First-principles data

tetragonal PtCuAgAu (space group P4mm) was studied in r2SCAN meta-GGA, where its volume-normalised absorption cross-section of a small spherical particle in water over 400–700 nm equals 21 μm²/μm³ and its volume-normalised absorption cross-section of a small spherical particle in water over 700–1350 nm equals 4.3 μm²/μm³. trigonal MgLaCuP$_2$ (space group P3m1) (-2.4% (11-20) biaxial strain) was studied in r2SCAN meta-GGA, where its minimum optical phonon frequency ω$_{min}$ at the Γ point (imaginary modes negative) equals 90.08 cm^-1, its mean high-frequency relative permittivity equals 12.19 and its n$_∞$ (orientational average) equals 3.492. Within HSE06 hybrid DFT, monoclinic InAl$_2$SnS$_6$ (space group C2/c) is found to have a calculated E$_g$^SOC of 0.00 eV. Ba3FeIr2O9 (space group P63/mmc) was studied in r2SCAN+U, where its calculated E$_g$^SOC equals 0.00 eV.